CaMgPtGa [Cmc21] by r2SCAN meta-GGA => interband ε_2 at 0.5 eV 44, interband ε_2 at 0.75 eV 40, interband ε_2 at 1 eV 41, interband ε_2 at 1.25 eV 25, interband ε_2 at 1.5 eV 21, interband ε_2 at 2 eV 10
BaLa2MgO5 [Immm, #71], p-type transport by HSE06 + spin-orbit coupling => S at carrier concentration 1e+18 cm⁻³ and T = 900 K 827 uV/K, S at carrier concentration 1e+19 cm⁻³ and T = 900 K 629 uV/K, S at carrier concentration 1e+20 cm⁻³ and T = 900 K 430 uV/K, S at carrier concentration 1e+21 cm⁻³ and T = 900 K 233 uV/K
Mn3Pt4Ga [I4/mmm, #139] by r2SCAN meta-GGA => Mn–Pt nearest-neighbor distance 2.68 angstrom, Pt–Ga nearest-neighbor distance 2.68 angstrom
Ce3Pa2PuN6 [C2/m, #12] by r2SCAN meta-GGA => ρλ along the worst axis 40.1 ×10⁻¹⁶ Ω m²
Ge4Si3C [Pm], -1.2% biaxial strain in the (100) plane by DFT (PBEsol) => lowest optical-branch frequency at the BZ center (negative for an imaginary mode) 47.73 cm⁻¹
CaWO4 [I41/a], interstitial W by r2SCAN with HSE06 band edges (remark: further charges may be stable) => (0/+1) thermodynamic transition level above the valence band edge 3.90 eV, (0/+1) thermodynamic transition level below the conduction band edge 1.79 eV
KV2SbO8 [Pnma, #62] by HSE06 hybrid DFT => calculated direct band gap 4.65 eV, calculated fundamental gap including spin–orbit effects 4.58 eV, calculated direct band gap with SOC 4.65 eV
Sc2V3O8 [C2/m, #12] by HSE06 hybrid DFT => calculated E_g 2.1 eV
CaLaO(BO3) [Pnma], at 300 K by r2SCAN meta-GGA => median phonon group velocity (heat-carrying modes) 2.5 km s⁻¹
Heusler Ni2TiAl by r2SCAN meta-GGA => pressure coefficient dω/dp of the highest optical phonon 3.1 cm-1/GPa, Grüneisen parameter of the highest-frequency mode 1.69, lowest mode Grüneisen parameter γ_i, excluding modes below 50 cm-1 1.69, bulk modulus 181 GPa
LiPbMgCl5 [C2/c, #15] by r2SCAN+rVV10 => E_form -1.9 eV atom⁻¹
NbRu2Au [P4/mmm, #123] by r2SCAN meta-GGA => N(E_F) 0.53 per eV per atom
C4H10AuO2PSe2 [Iba2, #45] by HSE06 hybrid DFT => calculated E_g 2.5 eV
In2TiO5 [Pnma, #62] by r2SCAN meta-GGA => average linear thermal expansivity at T = 300 K 6.5 ppm/°C, mean coefficient of linear thermal expansion from 300 to 1000 K 7.8 ppm/°C, full-QHA average linear expansion coefficient α at 300 K 6.7 ppm/°C, Grüneisen parameter γ at 300 K 1.27, thermal pressure slope α_V·K_T at 300 K 3.4 MPa/K, volumetric expansion from zero-point vibrations relative to the static lattice 0.66 % of volume
RbGaS2 [Ama2, #40] by HSE06 hybrid DFT => E_form -1.1 eV atom⁻¹
ordered GaP0.25As0.75 [P-43m, #215] by DFT (PBEsol) => lowest optical-branch frequency at the BZ center (negative for an imaginary mode) 75.08 cm⁻¹, average lattice thermal conductivity at 300 K 33.39 W m-1 K-1, orientation-averaged phonon thermal conductivity at 300 K for isotopically pure material 33.91 W m-1 K-1
Ce2N2Se [P-3m1, #164], temp. 600 K by r2SCAN meta-GGA => median phonon MFP for thermal transport 20 nm, median phonon group velocity (heat-carrying modes) 2.5 km s⁻¹, median relaxation time τ of the heat carriers 7.8 ps
SrCa2PdPt6B2 [R-3m, #166] by r2SCAN meta-GGA => calculated E_g 0.0 eV
Pnma Ca2Sn(100)/P42/mnm SnO2(100) interface by r2SCAN+rVV10 => work of separation per unit area 1.68 J/m², shortest distance across the interface 2.17 angstrom, interface dipole -3.28 eV
KLi2LaI6 [R3, #146] by HSE06 hybrid DFT => volume 40 Å³ per atom
Y2PtAl [P4/mmm] by r2SCAN+D3(BJ)+SOC => density of states within about 0.2 eV of the Fermi energy 0.362 states/eV per atom, ⟨v_F⟩ 5.384 10⁵ m/s
AgSnVO5 [C2/c, #15], p-type transport by r2SCAN + spin-orbit coupling (remark: The undoped crystal's own electrons and holes change the coefficient by 10 μV/K or more up to 10¹⁸ per cm³ at 900 K, and the second set's often at heavier doping and lower temperature too. Those values hang on the gap, and on giving electrons and holes the same relaxation time. r2SCAN usually makes a gap too narrow. HSE06 gives these bands a gap of 2.76 eV; The holes are so heavy that they may hop rather than move in bands, which the calculation assumes) => S at carrier concentration 1e+18 cm⁻³ and T = 300 K 774 uV/K, S at carrier concentration 1e+19 cm⁻³ and T = 300 K 576 uV/K, S at carrier concentration 1e+20 cm⁻³ and T = 300 K 377 uV/K, S at carrier concentration 1e+21 cm⁻³ and T = 300 K 176 uV/K
CaY2Pd3Al3 [Amm2, #38] by r2SCAN meta-GGA => mean atoms-in-molecules (AIM) basin volume for Ca 13.2 Å3, mean atoms-in-molecules (AIM) basin volume for Y 15.7 Å3, mean atoms-in-molecules (AIM) basin volume for Pd 29.8 Å3, mean atoms-in-molecules (AIM) basin volume for Al 15.2 Å3
Sr(N3)2 [Fddd, #70] by r2SCANh => E_form -0.2 eV atom⁻¹ [experiment: formation enthalpy = 8.8 kJ/mol (298 K)]
Na3BO3 [P63/m], (0001) surface by r2SCAN meta-GGA => surface energy γ 0.4 J/m²
VIr2Pd [Amm2], 193Ir Mössbauer spectrum by r2SCAN meta-GGA => mean isomer shift δ with respect to metallic iridium 0.72 mm/s
ZnGaAlTe3Se [P1, #1] by r2SCAN meta-GGA => powder d_eff 47.2 pm/V, d_max for E(2ω) ∥ E(ω) 77.0 pm/V, Miller's delta 0.154 pm/V
non-crystalline 36.2In2O3-46.2ZnO-17.7Ga2O3 (mol%) by r2SCAN+rVV10 (remark: a learned potential made the glass) => Born effective charge averaged over Ga atoms 2.95 e, Born effective charge averaged over In atoms 3.22 e, Born effective charge averaged over O atoms -2.09 e, Born effective charge averaged over Zn atoms 2.13 e
CoNiSi4 [P4/mmm], dilute As solute by r2SCAN meta-GGA (remark: it replaces Si; with a chemical potential of -0.32 eV for the replaced atom) => solution energy relative to the elemental solute 0.75 eV
BaZnOS [P63mc], bands: hse06, direction: fastest, kelvin: 300, field: 100, length: 50, deformation: 0.77 by ensemble Monte Carlo (on r2SCAN's valleys corrected by HSE06, with an input set by hand) (remark: with an input chosen by hand) => peak electron drift velocity 1.79 10⁷ cm/s, field required for 90% of maximum electron velocity 170 kV/cm, field E_peak of maximum electron drift velocity 220 kV/cm, (v_peak − v_d(2E_peak))/v_peak for electrons 32 %, v_drift (electrons, F = 100 kV/cm) 1.12 10⁷ cm/s, average electron energy at 100 kV/cm 0.064 eV
V4AuAlC2 [P-6m2] by DFT (PBEsol) => lowest optical-branch frequency at the BZ center (negative for an imaginary mode) 86.75 cm⁻¹, phonon contribution to the basal-plane electrical resistivity at 300 K 15.53 uOhm cm, c-axis ρ_e-ph at 300 K 48.13 uOhm cm, electron-phonon interaction constant lambda 0.202, 300 K electron mean free path 8.705 nm
Hf3Ni20B6 [Fm-3m] by r2SCAN meta-GGA => interband ε_2 at 0.5 eV 40, interband ε_2 at 0.75 eV 58, interband ε_2 at 1 eV 34, interband ε_2 at 1.25 eV 28, interband ε_2 at 1.5 eV 30, interband ε_2 at 2 eV 21